Computed values

- CuNiMnTe3 in P21/m: r2SCAN+rVV10 ħω_p 2.78 eV, square root of the mean-square Fermi velocity 4.01 ×10⁵ m/s, product of resistivity and mean free path 26.8 ×10⁻¹⁶ Ω m², ω_p,min 1.76 eV, maximum plasma energy ħω_p 3.84 eV, ρλ along the most favorable axis 15.0 ×10⁻¹⁶ Ω m²
- Nb₂Co₂Ga in Immm: DFT-r2SCAN ħω_p 4.33 eV, square root of the mean-square Fermi velocity 3.46 ×10⁵ m/s, product of resistivity and mean free path 9.70 ×10⁻¹⁶ Ω m², ω_p,min 3.82 eV, maximum plasma energy ħω_p 4.83 eV, ρλ along the most favorable axis 8.86 ×10⁻¹⁶ Ω m²
- Mo₆Fe₃NiN₂ in P2₁: DFT-r2SCAN ħω_p 1.36 eV, square root of the mean-square Fermi velocity 1.31 ×10⁵ m/s, product of resistivity and mean free path 39.7 ×10⁻¹⁶ Ω m², ω_p,min 1.35 eV, maximum plasma energy ħω_p 1.37 eV, ρλ along the most favorable axis 38.4 ×10⁻¹⁶ Ω m²
- ScRu₂Ge in P4/mmm: DFT-r2SCAN ħω_p 5.08 eV, square root of the mean-square Fermi velocity 5.74 ×10⁵ m/s, product of resistivity and mean free path 11.5 ×10⁻¹⁶ Ω m², ω_p,min 4.92 eV, maximum plasma energy ħω_p 5.38 eV, ρλ along the most favorable axis 10.1 ×10⁻¹⁶ Ω m²
- Ti₄Ta₂In₃N₃ in C2/c: DFT-r2SCAN ħω_p 3.22 eV, square root of the mean-square Fermi velocity 3.52 ×10⁵ m/s, product of resistivity and mean free path 18.5 ×10⁻¹⁶ Ω m², ω_p,min 2.29 eV, maximum plasma energy ħω_p 3.60 eV, ρλ along the most favorable axis 15.2 ×10⁻¹⁶ Ω m²
- NpPN in Cmcm: DFT-r2SCAN ħω_p 2.49 eV, square root of the mean-square Fermi velocity 2.76 ×10⁵ m/s, product of resistivity and mean free path 26.9 ×10⁻¹⁶ Ω m², ω_p,min 0.46 eV, maximum plasma energy ħω_p 3.90 eV, ρλ along the most favorable axis 13.0 ×10⁻¹⁶ Ω m²
- Ti5W in P-62m: DFT-r2SCAN ħω_p 3.20 eV, square root of the mean-square Fermi velocity 2.20 ×10⁵ m/s, product of resistivity and mean free path 11.3 ×10⁻¹⁶ Ω m², ω_p,min 3.01 eV, maximum plasma energy ħω_p 3.54 eV, ρλ along the most favorable axis 8.90 ×10⁻¹⁶ Ω m²
- Ru₂ZnB in Cmcm: DFT-r2SCAN ħω_p 4.47 eV, square root of the mean-square Fermi velocity 4.56 ×10⁵ m/s, product of resistivity and mean free path 12.6 ×10⁻¹⁶ Ω m², ω_p,min 2.79 eV, maximum plasma energy ħω_p 5.29 eV, ρλ along the most favorable axis 8.55 ×10⁻¹⁶ Ω m²
- Sc₄Se₅S in C2/m: DFT-r2SCAN ħω_p 0.42 eV, square root of the mean-square Fermi velocity 2.06 ×10⁵ m/s, product of resistivity and mean free path 612 ×10⁻¹⁶ Ω m², ω_p,min 0.31 eV, maximum plasma energy ħω_p 0.46 eV, ρλ along the most favorable axis 496 ×10⁻¹⁶ Ω m²
- Hf₃Rh₄Al in P4/mmm: DFT-r2SCAN ħω_p 4.89 eV, square root of the mean-square Fermi velocity 5.08 ×10⁵ m/s, product of resistivity and mean free path 10.8 ×10⁻¹⁶ Ω m², ω_p,min 2.90 eV, maximum plasma energy ħω_p 5.63 eV, ρλ along the most favorable axis 8.46 ×10⁻¹⁶ Ω m²
- MoNiAs₂ in P6₃/mmc: DFT-r2SCAN ħω_p 3.34 eV, square root of the mean-square Fermi velocity 4.46 ×10⁵ m/s, product of resistivity and mean free path 20.2 ×10⁻¹⁶ Ω m², ω_p,min 3.27 eV, maximum plasma energy ħω_p 3.49 eV, ρλ along the most favorable axis 19.5 ×10⁻¹⁶ Ω m²
- YGeS in P4/nmm: DFT-r2SCAN ħω_p 5.53 eV, square root of the mean-square Fermi velocity 8.97 ×10⁵ m/s, product of resistivity and mean free path 17.0 ×10⁻¹⁶ Ω m², ω_p,min 1.18 eV, maximum plasma energy ħω_p 6.72 eV, ρλ along the most favorable axis 11.7 ×10⁻¹⁶ Ω m²
- WPtAu in P4/nmm: DFT-r2SCAN ħω_p 5.71 eV, square root of the mean-square Fermi velocity 7.09 ×10⁵ m/s, product of resistivity and mean free path 11.8 ×10⁻¹⁶ Ω m², ω_p,min 3.96 eV, maximum plasma energy ħω_p 6.41 eV, ρλ along the most favorable axis 9.27 ×10⁻¹⁶ Ω m²
- CuAg5Zn2 in Amm2: DFT-r2SCAN ħω_p 7.78 eV, square root of the mean-square Fermi velocity 11.8 ×10⁵ m/s, product of resistivity and mean free path 10.3 ×10⁻¹⁶ Ω m², ω_p,min 7.22 eV, maximum plasma energy ħω_p 8.79 eV, ρλ along the most favorable axis 8.36 ×10⁻¹⁶ Ω m²
- Ni2CrSe4 in Imma: DFT-r2SCAN ħω_p 2.50 eV, square root of the mean-square Fermi velocity 3.36 ×10⁵ m/s, product of resistivity and mean free path 29.0 ×10⁻¹⁶ Ω m², ω_p,min 2.26 eV, maximum plasma energy ħω_p 2.72 eV, ρλ along the most favorable axis 23.5 ×10⁻¹⁶ Ω m²
- V5B2P in I4/mcm: DFT-r2SCAN ħω_p 2.81 eV, square root of the mean-square Fermi velocity 3.51 ×10⁵ m/s, product of resistivity and mean free path 23.0 ×10⁻¹⁶ Ω m², ω_p,min 2.73 eV, maximum plasma energy ħω_p 2.96 eV, ρλ along the most favorable axis 20.8 ×10⁻¹⁶ Ω m²
- Ba₆Ag₃Ge₅ in Cm: DFT-r2SCAN ħω_p 1.50 eV, square root of the mean-square Fermi velocity 3.15 ×10⁵ m/s, product of resistivity and mean free path 75.1 ×10⁻¹⁶ Ω m², ω_p,min 1.18 eV, maximum plasma energy ħω_p 1.88 eV, ρλ along the most favorable axis 48.5 ×10⁻¹⁶ Ω m²
- La₈P₃Se₅ in R3̄m: r2SCAN+rVV10 ħω_p 3.38 eV, square root of the mean-square Fermi velocity 5.45 ×10⁵ m/s, product of resistivity and mean free path 25.0 ×10⁻¹⁶ Ω m², ω_p,min 3.09 eV, maximum plasma energy ħω_p 3.51 eV, ρλ along the most favorable axis 23.4 ×10⁻¹⁶ Ω m²
- YMg2Co in P-1: DFT-r2SCAN ħω_p 2.38 eV, square root of the mean-square Fermi velocity 2.69 ×10⁵ m/s, product of resistivity and mean free path 25.7 ×10⁻¹⁶ Ω m², ω_p,min 1.86 eV, maximum plasma energy ħω_p 2.90 eV, ρλ along the most favorable axis 18.4 ×10⁻¹⁶ Ω m²
- Pd₇Te₃ in C2/m: DFT-r2SCAN ħω_p 3.82 eV, square root of the mean-square Fermi velocity 4.16 ×10⁵ m/s, product of resistivity and mean free path 14.7 ×10⁻¹⁶ Ω m², ω_p,min 3.05 eV, maximum plasma energy ħω_p 4.35 eV, ρλ along the most favorable axis 11.7 ×10⁻¹⁶ Ω m²
- HfZrFeGe₂ in C2/m: DFT-r2SCAN ħω_p 2.00 eV, square root of the mean-square Fermi velocity 2.52 ×10⁵ m/s, product of resistivity and mean free path 33.9 ×10⁻¹⁶ Ω m², ω_p,min 1.84 eV, maximum plasma energy ħω_p 2.11 eV, ρλ along the most favorable axis 31.1 ×10⁻¹⁶ Ω m²
- Ti3Zn2Al in P4/mmm: DFT-r2SCAN ħω_p 2.58 eV, square root of the mean-square Fermi velocity 3.13 ×10⁵ m/s, product of resistivity and mean free path 26.0 ×10⁻¹⁶ Ω m², ω_p,min 2.57 eV, maximum plasma energy ħω_p 2.58 eV, ρλ along the most favorable axis 25.5 ×10⁻¹⁶ Ω m²
- Sc₃NiZn in Cmcm: DFT-r2SCAN ħω_p 2.62 eV, square root of the mean-square Fermi velocity 2.65 ×10⁵ m/s, product of resistivity and mean free path 20.5 ×10⁻¹⁶ Ω m², ω_p,min 1.57 eV, maximum plasma energy ħω_p 3.09 eV, ρλ along the most favorable axis 15.3 ×10⁻¹⁶ Ω m²
- Ti4Ta2Si3C3 in C2/c: DFT-r2SCAN ħω_p 4.80 eV, square root of the mean-square Fermi velocity 5.69 ×10⁵ m/s, product of resistivity and mean free path 13.2 ×10⁻¹⁶ Ω m², ω_p,min 3.85 eV, maximum plasma energy ħω_p 5.22 eV, ρλ along the most favorable axis 11.7 ×10⁻¹⁶ Ω m²
- SrMgZnSn₂ in P4/nmm: DFT-r2SCAN ħω_p 4.46 eV, square root of the mean-square Fermi velocity 9.45 ×10⁵ m/s, product of resistivity and mean free path 26.8 ×10⁻¹⁶ Ω m², ω_p,min 1.23 eV, maximum plasma energy ħω_p 5.39 eV, ρλ along the most favorable axis 18.8 ×10⁻¹⁶ Ω m²
- Sr₂Co₁₂P₇ in P6̄: DFT-r2SCAN ħω_p 1.55 eV, square root of the mean-square Fermi velocity 2.07 ×10⁵ m/s, product of resistivity and mean free path 46.2 ×10⁻¹⁶ Ω m², ω_p,min 0.97 eV, maximum plasma energy ħω_p 2.32 eV, ρλ along the most favorable axis 22.5 ×10⁻¹⁶ Ω m²
- Sc₂WRuC₃ in Cm: DFT-r2SCAN ħω_p 2.81 eV, square root of the mean-square Fermi velocity 3.29 ×10⁵ m/s, product of resistivity and mean free path 21.9 ×10⁻¹⁶ Ω m², ω_p,min 2.42 eV, maximum plasma energy ħω_p 3.03 eV, ρλ along the most favorable axis 19.2 ×10⁻¹⁶ Ω m²
- Sr₂Pd₄Ga₃ in Cmce: DFT-r2SCAN ħω_p 3.38 eV, square root of the mean-square Fermi velocity 4.62 ×10⁵ m/s, product of resistivity and mean free path 21.4 ×10⁻¹⁶ Ω m², ω_p,min 2.91 eV, maximum plasma energy ħω_p 3.83 eV, ρλ along the most favorable axis 16.8 ×10⁻¹⁶ Ω m²
- Ba2Ag3Ga in Imm2: DFT-r2SCAN ħω_p 3.12 eV, square root of the mean-square Fermi velocity 4.07 ×10⁵ m/s, product of resistivity and mean free path 24.9 ×10⁻¹⁶ Ω m², ω_p,min 2.23 eV, maximum plasma energy ħω_p 3.99 eV, ρλ along the most favorable axis 18.8 ×10⁻¹⁶ Ω m²
- Ce2PaO6 in Immm: DFT-r2SCAN ħω_p 0.89 eV, square root of the mean-square Fermi velocity 0.88 ×10⁵ m/s, product of resistivity and mean free path 57.3 ×10⁻¹⁶ Ω m², ω_p,min 0.26 eV, maximum plasma energy ħω_p 1.38 eV, ρλ along the most favorable axis 23.8 ×10⁻¹⁶ Ω m²
- Cs₂MgU₂S₆ in C2/m: r2SCAN+rVV10 ħω_p 0.63 eV, square root of the mean-square Fermi velocity 1.57 ×10⁵ m/s, product of resistivity and mean free path 206 ×10⁻¹⁶ Ω m², ω_p,min 0.05 eV, maximum plasma energy ħω_p 1.08 eV, ρλ along the most favorable axis 71.4 ×10⁻¹⁶ Ω m²